First-principles data

Br₉Cs₃In₂Pu (C2/m) / r²SCAN+rVV10 / distance to the convex hull: 56 meV/atom / cohesive energy: 3.25 eV/atom / density of states at the Fermi level: 0.21 per eV per atom / bare Sommerfeld coefficient: 7.3 mJ/(mol K²) / theoretical density: 4.59 g/cm^3 / formation energy per atom including spin-orbit coupling: -1.598 eV/atom
Ag₂BiY₅ (I4/mcm) / r2SCAN meta-GGA / distance to the convex hull: 10 meV/atom / cohesive energy: 4.02 eV/atom / density of states at the Fermi level: 0.90 per eV per atom / bare Sommerfeld coefficient: 17.04 mJ/(mol K²) / theoretical density: 6.57 g/cm^3 / formation energy per atom including spin-orbit coupling: -0.433 eV/atom
AgCu₂F₄ (C2/c) / r2SCAN meta-GGA / distance to the convex hull: 129 meV/atom / cohesive energy: 3.47 eV/atom / density of states at the Fermi level: 0.53 per eV per atom / bare Sommerfeld coefficient: 8.75 mJ/(mol K²) / theoretical density: 5.91 g/cm^3
AuBPt₃ (P6̄2m) / r²SCAN, harmonic, at constant volume / isochoric heat capacity at 298 K from r2SCAN harmonic lattice dynamics: 113.5 J/(mol K)